DFT results

r2SCAN gives ZnSnAsP [I212121] a shear modulus μ of 39.3 GPa, an elastic modulus of 98.9 GPa, a Poisson's ratio ν of 0.26, a mass density of 5.04 g/cm³, an incompressibility K of 67.7 GPa and a universal elastic anisotropy (A_U) of 0.56. PBEsol gives Sc3B3N [Cmcm] a shear modulus μ of 149 GPa and an elastic modulus of 349 GPa. r2SCAN gives ThCo2P2 [P4/nmm] a shear modulus μ of 105 GPa, an elastic modulus of 264 GPa, a Poisson's ratio ν of 0.26, a mass density of 9.32 g/cm³, an incompressibility K of 181 GPa and a universal elastic anisotropy (A_U) of 0.17. r2SCAN predicts that Y2Ru2Ir3B4 [Fmmm] has a shear modulus μ of 107 GPa, an elastic modulus of 276 GPa, a Poisson's ratio ν of 0.29, a mass density of 11 g/cm³, an incompressibility K of 220 GPa and a universal elastic anisotropy (A_U) of 0.13. r2SCAN predicts that YCu11Ga [C2/m] has a shear modulus μ of 48.5 GPa, an elastic modulus of 130 GPa, a Poisson's ratio ν of 0.34, a mass density of 8.35 g/cm³, an incompressibility K of 136 GPa and a universal elastic anisotropy (A_U) of 0.50. r2SCAN+rVV10 predicts that Ba2LaCu2Si2 [R-3m] has a shear modulus μ of 10 GPa and an elastic modulus of 28 GPa. r2SCAN+rVV10 gives Mn2TaSe6 [C2/m] a shear modulus μ of 21.9 GPa, an elastic modulus of 54.5 GPa, a Poisson's ratio ν of 0.25, a mass density of 6.43 g/cm³, an incompressibility K of 30.8 GPa and a universal elastic anisotropy (A_U) of 2.5. r2SCAN+rVV10 gives KErTe2 [R-3m] a shear modulus μ of 21.3 GPa, an elastic modulus of 52.8 GPa, a Poisson's ratio ν of 0.24, a mass density of 5.60 g/cm³, an incompressibility K of 33.1 GPa and a universal elastic anisotropy (A_U) of 0.83. r2SCAN predicts that Y6Fe2Ga [Immm] has a shear modulus μ of 29 GPa and an elastic modulus of 74 GPa. r2SCAN gives YPd5Ga [P4/mmm] a shear modulus μ of 48.6 GPa, an elastic modulus of 131 GPa, a Poisson's ratio ν of 0.34, a mass density of 9.73 g/cm³, an incompressibility K of 140 GPa and a universal elastic anisotropy (A_U) of 0.28. r2SCAN+rVV10 predicts that β-V2O5 has a shear modulus μ of 48 GPa and an elastic modulus of 115 GPa. r2SCAN+U+rVV10 gives Ca3Fe2O5Cl2 [I4/mmm] a shear modulus μ of 45.0 GPa, an elastic modulus of 115 GPa, a Poisson's ratio ν of 0.28, a mass density of 3.73 g/cm³, an incompressibility K of 75.0 GPa and a universal elastic anisotropy (A_U) of 1.3. r2SCAN+U predicts that orthorhombic perovskite ScCrO3 has a shear modulus μ of 107 GPa and an elastic modulus of 275 GPa. r2SCAN gives MgFe3C [R-3m] a shear modulus μ of 88.9 GPa, an elastic modulus of 220 GPa, a Poisson's ratio ν of 0.24, a mass density of 5.70 g/cm³, an incompressibility K of 139 GPa and a universal elastic anisotropy (A_U) of 0.21. r2SCAN+rVV10 predicts that Pm4HgS2 [R-3m] has a shear modulus μ of 28 GPa and an elastic modulus of 73 GPa. r2SCAN gives Mg3Rh2CuIn3 [P-62m] a shear modulus μ of 37.9 GPa, an elastic modulus of 99.8 GPa, a Poisson's ratio ν of 0.32, a mass density of 7.13 g/cm³, an incompressibility K of 89.0 GPa and a universal elastic anisotropy (A_U) of 0.15. r2SCAN gives Co3Ir7 [C2/m] a shear modulus μ of 173 GPa, an elastic modulus of 435 GPa, a Poisson's ratio ν of 0.26, a mass density of 18.9 g/cm³, an incompressibility K of 304 GPa and a universal elastic anisotropy (A_U) of 0.39. r2SCAN gives CsCl-type RuGa a shear modulus μ of 103 GPa and an elastic modulus of 269 GPa. r2SCAN gives MgP2 [P21/c] a shear modulus μ of 23.7 GPa, an elastic modulus of 62.1 GPa, a Poisson's ratio ν of 0.31, a mass density of 2.06 g/cm³, an incompressibility K of 54.3 GPa and a universal elastic anisotropy (A_U) of 0.64. r2SCAN predicts that Pd7Au3 [C2/m] has a shear modulus μ of 43.7 GPa and an elastic modulus of 121 GPa. r2SCAN gives ZrFe2SiC [Cmcm] a shear modulus μ of 86.1 GPa, an elastic modulus of 222 GPa, a Poisson's ratio ν of 0.29, a mass density of 6.44 g/cm³, an incompressibility K of 178 GPa and a universal elastic anisotropy (A_U) of 0.31. r2SCAN gives Ba2CaPd4Ge3 [P-4m2] a shear modulus μ of 23.5 GPa, an elastic modulus of 63.4 GPa, a Poisson's ratio ν of 0.35, a mass density of 7.16 g/cm³, an incompressibility K of 71.3 GPa and a universal elastic anisotropy (A_U) of 0.18. r2SCAN predicts that Fe2Ir [C2/m] has a shear modulus μ of 80.7 GPa, an elastic modulus of 215 GPa, a Poisson's ratio ν of 0.33, a mass density of 13.1 g/cm³, an incompressibility K of 210 GPa and a universal elastic anisotropy (A_U) of 3.3. r2SCAN+rVV10 gives Ba2AuP [R-3m] a shear modulus μ of 15.8 GPa, an elastic modulus of 40.4 GPa, a Poisson's ratio ν of 0.28, a mass density of 5.82 g/cm³, an incompressibility K of 29.9 GPa and a universal elastic anisotropy (A_U) of 1.9.